Simulation summary

TaIr/AlGaSb₂(001) metal-semiconductor junction
functional: DFT-r2SCAN
interfacial energy γ: 1.18 J/m2

PtSSe (space group #166), ordered, space group R-3m, 38% unlike pairs
functional: GFN1-xTB (tight binding)
remark: doubtful: it includes the strain energy of another functional's geometry
energy relative to the R-3m ordering with 25% unlike pairs: 0.290 meV/atom